Computed values

Within r²SCAN with spin–orbit coupling, HfTiSe4 (hafnium titanium selenide) (space group P2/m, #10) (remark: The undoped crystal's own electrons and holes change the coefficient by 10 μV/K or more up to 10¹⁹ per cm³ at 300 K, up to 10²⁰ at 600 K and up to 10²⁰ at 900 K, and the second set's often at heavier doping and lower temperature too. Those values hang on the overlap, and on giving electrons and holes the same relaxation time. r2SCAN can close a real gap. HSE06 gives these bands a gap of 0.27 eV) is found to have a undoped Seebeck coefficient (third, 300 K) of 4 μV/K, a undoped Seebeck coefficient (third, 600 K) of 109 μV/K and a undoped Seebeck coefficient (third, 900 K) of 140 μV/K.
Within r²SCAN with spin–orbit coupling, AgMg2InTe4 (silver magnesium indium telluride) (space group I-42m, #121) is found to have a undoped Seebeck coefficient (a, 900 K) of -476 μV/K and a undoped Seebeck coefficient (c, 900 K) of -381 μV/K.